First-principles data

LiSnS₂ in R-3m, no. 166 / DFT (r2SCAN) / mean Bader charge (Li) 0.90 e / mean Bader charge (Sn) 1.35 e / mean Bader charge (S) -1.12 e
Na2Pb(BO3)2 in R-3 / DFT (r2SCAN) / mean Bader charge (Na) 0.88 e / mean Bader charge (Pb) 2.24 e / mean Bader charge (B) 2.41 e / mean Bader charge (O) -1.47 e
V₂Se in C2/m, no. 12 / DFT (r2SCAN) / mean Bader charge (V) 0.54 e / mean Bader charge (Se) -1.09 e
CaPt₃Ga₆ in P2₁/m, no. 11 / DFT (r2SCAN) / mean Bader charge (Ca) 1.42 e / mean Bader charge (Pt) -1.37 e / mean Bader charge (Ga) 0.45 e
TiCr₆Mn₂ in C2/m, no. 12 / DFT (r2SCAN) / mean Bader charge (Ti) 0.99 e / mean Bader charge (Cr) -0.03 e / mean Bader charge (Mn) -0.41 e
Nb₃SI₇ in P2₁/c, no. 14 / r2SCAN+rVV10 / mean Bader charge (Nb) 1.35 e / mean Bader charge (S) -0.84 e / mean Bader charge (I) -0.46 e
Tl3Hg2PaSe6 in C2/m / r2SCAN+rVV10 / mean Bader charge (Tl) 0.57 e / mean Bader charge (Hg) 0.44 e / mean Bader charge (Pa) 2.15 e / mean Bader charge (Se) -0.79 e
PdClF₂ in P1, no. 1 / DFT (r2SCAN) / mean Bader charge (Pd) 1.39 e / mean Bader charge (Cl) -0.21 e / mean Bader charge (F) -0.59 e
Zr2Pd2Ga3 in C2/m / DFT (r2SCAN) / mean Bader charge (Zr) 1.57 e / mean Bader charge (Pd) -1.28 e / mean Bader charge (Ga) -0.19 e
La₃BiPO in P2₁/m, no. 11 / r2SCAN+rVV10 / mean Bader charge (La) 1.66 e / mean Bader charge (Bi) -1.74 e / mean Bader charge (P) -1.86 e / mean Bader charge (O) -1.37 e
Sr2Cu2CoO2Se2 in I4/mmm / DFT (r2SCAN) / mean Bader charge (Sr) 1.53 e / mean Bader charge (Cu) 0.34 e / mean Bader charge (Co) 1.17 e / mean Bader charge (O) -1.39 e / mean Bader charge (Se) -1.06 e
HgBeS₂ in Cm, no. 8 / DFT (r2SCAN) / mean Bader charge (Hg) 0.59 e / mean Bader charge (Be) 1.68 e / mean Bader charge (S) -1.14 e
Y₂NiIr₃Ga₄ in P-4m2, no. 115 / DFT (r2SCAN) / mean Bader charge (Y) 1.84 e / mean Bader charge (Ni) -0.29 e / mean Bader charge (Ir) -1.57 e / mean Bader charge (Ga) 0.33 e
Ca2Pt2InSn3 in Cm / DFT (r2SCAN) / mean Bader charge (Ca) 1.39 e / mean Bader charge (Pt) -1.54 e / mean Bader charge (In) 0.16 e / mean Bader charge (Sn) 0.04 e
Sr₂PdPt₃Sb₄ in P-4m2, no. 115 / DFT (r2SCAN) / mean Bader charge (Sr) 1.45 e / mean Bader charge (Pd) -0.53 e / mean Bader charge (Pt) -1.11 e / mean Bader charge (Sb) 0.24 e
Sr₃Mg₄Au₄ in Immm, no. 71 / DFT (r2SCAN) / mean Bader charge (Sr) 1.35 e / mean Bader charge (Mg) 1.38 e / mean Bader charge (Au) -2.39 e
NiPdGe2 in P21/m / DFT (r2SCAN) / mean Bader charge (Ni) -0.13 e / mean Bader charge (Pd) -0.39 e / mean Bader charge (Ge) 0.26 e
Gd2Ir2O7 in Fd-3m / DFT (r2SCAN) / mean Bader charge (Gd) 2.18 e / mean Bader charge (Ir) 1.80 e / mean Bader charge (O) -1.14 e
Ni₃(AsO₄)₂ (trinickel bis(arsenate)) in P-1, no. 2 / r2SCAN+U / mean Bader charge (Ni) 1.40 e / mean Bader charge (As) 2.78 e / mean Bader charge (O) -1.22 e
Ti₄NiPd in P4/mmm, no. 123 / DFT (r2SCAN) / mean Bader charge (Ni) -1.45 e / mean Bader charge (Pd) -1.43 e
pyrochroite manganese dihydroxide / r2SCAN+U+rVV10 / mean Bader charge (Mn) 1.56 e / mean Bader charge (O) -1.35 e / mean Bader charge (H) 0.57 e
Hg₂CdBr₆ in C2/m, no. 12 / r2SCAN+rVV10 / mean Bader charge (Hg) 0.73 e / mean Bader charge (Cd) 1.07 e / mean Bader charge (Br) -0.42 e
Ag₃CoF₆ in Immm, no. 71 / r2SCAN+U / mean Bader charge (Ag) 0.84 e / mean Bader charge (Co) 1.73 e / mean Bader charge (F) -0.71 e
C12H15ClN4O8 in P-1 / r2SCAN+rVV10 / mean Bader charge (C) 0.32 e / mean Bader charge (H) 0.12 e / mean Bader charge (O) -0.67 e / mean Bader charge (N) -0.02 e / mean Bader charge (Cl) -0.30 e
Rb₂Ce₂ScS₆ in C2/m, no. 12 / r2SCAN+rVV10 / mean Bader charge (Rb) 0.82 e / mean Bader charge (Ce) 1.95 e / mean Bader charge (Sc) 1.89 e / mean Bader charge (S) -1.24 e
Pr₂Ir₂O₇ pyrochlore / DFT (r2SCAN) / mean Bader charge (Pr) 2.23 e / mean Bader charge (Ir) 1.78 e / mean Bader charge (O) -1.15 e
La₂Si₂O₇ (lanthanum pyrosilicate) in P2₁/c, no. 14 / DFT (r2SCAN) / mean Bader charge (La) 2.25 e / mean Bader charge (Si) 3.32 e / mean Bader charge (O) -1.59 e
In₂Sn₂Bi₃ in Cmmm, no. 65 / r2SCAN+rVV10 / mean Bader charge (In) 0.17 e / mean Bader charge (Sn) -0.03 e / mean Bader charge (Bi) -0.10 e
Mg₂Rh₁₂As₇ in P-6, no. 174 / DFT (r2SCAN) / mean Bader charge (Mg) 1.65 e / mean Bader charge (Rh) -0.27 e / mean Bader charge (As) -0.01 e
Sr₂MnPt₂ in Immm, no. 71 / DFT (r2SCAN) / mean Bader charge (Sr) 1.31 e / mean Bader charge (Mn) 0.39 e / mean Bader charge (Pt) -1.50 e
Hf₄Ti₂C₃P₃ in C2/c, no. 15 / DFT (r2SCAN) / mean Bader charge (Hf) 1.90 e / mean Bader charge (Ti) 1.65 e / mean Bader charge (C) -2.11 e / mean Bader charge (P) -1.52 e
CmZnAl₃ in I4mm, no. 107 / DFT (r2SCAN) / mean Bader charge (Cm) 1.26 e / mean Bader charge (Zn) -1.94 e / mean Bader charge (Al) 0.23 e